With r2SCAN with HSE06 band edges, we obtain for Ni on Zn's site in ZnAl10O16 [R3m] (remark: further charges may be stable) a unpaired electrons (charge +1) of 3, a unpaired electrons (charge 0) of 2 and a unpaired electrons (charge -1) of 1.
Calculations on monoclinic Ag2Rh3IrCa4 [Cm, monoclinic] with r2SCAN+SOC yield a formation energy of -0.32 eV per atom.
Calculations on amorphous Si15.8B10.5Ge8.8O64.9 with r2SCAN+rVV10 (remark: a learned potential made the glass) yield a density of 2.483 g/cm³, a Young's modulus of 44.586 GPa, a mean coordination of the cations of 3.703, a mean bond length of 1.594 Å and a formation energy of -2.516 eV/atom.
Calculations on a sulfur-on-bismuth antisite (S(Bi)) in tetradymite Bi2Te2S (Δμ at the growth limit of lowest defect ΔHf) with r2SCAN+rVV10 with HSE06 band edges (remark: further charges may be stable) yield a formation energy with Fermi level at valence band top (charge 0) of 1.65 eV and a formation energy with Fermi level at valence band top (charge -1) of 2.06 eV.
With DFT (r2SCAN), we obtain for tetragonal Cu4La5As4O4Cl2 [I4/mmm, tetragonal] a states at the Fermi level of 0.15 per eV per atom.
With r2SCAN+rVV10, we obtain for Ti2CTe2 [P-3m1] a formation energy of -0.77 eV per atom.
With DFT (r2SCAN), we obtain for an antimony substitutional on phosphorus (Sb(P)) (site 1 of 7) in monoclinic ordered Ga0.875Al0.125P0.875As0.125 [Cm, monoclinic] (1 out of 14) a lattice constant a of 25.61 Å, a lattice constant b of 3.907 Å, a lattice constant c of 6.766 Å, a mean distance from the doped site to its 4 nearest neighbours of 2.545 Å and a change in volume per atom of 2.366 %.
Calculations on hexagonal Mn2Tb3C6 [P63/m, hexagonal] with DFT (r2SCAN) yield a highest mode slope of 6.8 cm-1/GPa, a highest mode Gruneisen parameter of 0.70, a least Gruneisen parameter of modes from 50 cm-1 of 0.38 and a bulk modulus of 142 GPa.